First-principles data

Compound, Space group, Functional, Remark, Result
chromium rhodium nitride Cr₃RhN, Pm-3m, GGA-PBE, -, total spin moment 0.77 μB/formula unit
CsCo2Se2, I4/mmm, r²SCAN+rVV10, the magnetic order is undecided, net moment 0.00 μB/formula unit
F₆LiP, R-3, r²SCAN, -, total magnetic moment per formula unit 0.00 μB
lead titanium ruthenium oxide Pb₂TiRuO₆, I4/m, GGA-PBEsol, another spin order may be lower, net magnetic moment 2.03 μB/formula unit
Lu5Si3C, P63/mcm, r²SCAN, -, total magnetic moment per formula unit 0.00 μB
cubic perovskite MnO₃Sr, -, r²SCAN, not the ground state, net moment 3.04 μB/formula unit
cesium potassium yttrium chloride Cs₂KYCl₆, Fm-3m, r²SCAN0, -, total spin moment 0.00 μB/formula unit
LaThAl3, Cmcm, r²SCAN, the magnetic order is undecided, magnetic moment 0.58 μB per formula unit
Sr-Mn-Bi compound SrMnBi₂, I-4m2, rVV10, -, total spin moment 0.00 μB per formula unit
Mg-Fe-Ga compound Mg₂FeGa₃, P6₃/mmc, LDA, another spin order may be lower, total spin moment 0.85 μB/formula unit
Zr-Ti-Rh compound Zr₃Ti₂Rh₃, P6₃/mcm, r²SCAN, the magnetic order is undecided, net moment per formula unit 1.08 μB
lithium vanadium fluoride Li₂V₅F₁₂, P2, GGA-PBE, -, net moment per formula unit 9.00 μB
sodium cadmium sulfide Na₂CdS₂, P3m1, r²SCAN+rVV10, -, total spin moment 0.00 μB/formula unit
Ti3W2MoB4, Amm2, r²SCAN, -, total spin moment per formula unit 0.00 μB
lanthanum titanium selenide LaTiSe₃, Pnma, r²SCAN, -, magnetic moment 0.00 μB/formula unit
bismuth gallium nitride BiGa₁₅N₁₆, P3m1, r²SCANh, -, total magnetic moment 0.00 μB per formula unit
Ru-Co-Ag compound Ru₃Co₄Ag, Cm, GGA-PBEsol, another spin order may be lower, total spin moment 6.17 μB per formula unit
half-Heusler CuMgSn, -, GGA-PBE, -, magnetic moment 0.00 μB per formula unit
thallium scandium nitride TlSc₃N₂, P6₃/mmc, r²SCAN+rVV10, -, magnetic moment 0.00 μB per formula unit
cesium rubidium nickel chloride CsRbNiCl₅, Imm2, WC, another spin order may be lower, net magnetic moment per formula unit 1.00 μB
Ni3Sn-type Ni₃Zr, -, GGA-PBE, -, total magnetic moment per formula unit 0.00 μB
As₇In₈MoS₃₂, I-4, r²SCAN+rVV10, the magnetic order is undecided, net magnetic moment per formula unit 1.00 μB
lithium strontium vanadium oxide LiSrVO₄, Cc, r²SCAN+rVV10, -, total spin moment 0.00 μB/formula unit
zinc-blende GeSi, -, r²SCAN0, -, net moment per formula unit 0.00 μB
Fe-Co-Al compound Fe₂CoAl, F-43m, r²SCAN, -, total magnetic moment per formula unit 6.2 μB
BeF₄H₂, I-42d, GGA-PBE, -, total spin moment per formula unit 0.00 μB
scandium manganese silicide Sc₄Mn₄Si₇, Fmmm, GGA-PBE, another spin order may be lower, magnetic moment 1.78 μB per formula unit
zinc manganese telluride ZnMn₃Te₄, R3m, HSE12s, not the ground state, total magnetic moment 15.00 μB per formula unit
cadmium nickel oxide CdNiO₂, Pmmm, GGA-PBEsol, -, net magnetic moment 0.00 μB/formula unit
Ti-Co-Al compound TiCo₅Al₄, P4/mmm, GGA-PBEsol, -, total spin moment per formula unit 0.34 μB
barium palladium silicide BaPd₃Si₅, P2₁3, r²SCAN, -, net magnetic moment 0.00 μB per formula unit
zinc indium bromide ZnIn₂Br₄, P2₁, r²SCAN+rVV10, -, total spin moment 0.00 μB/formula unit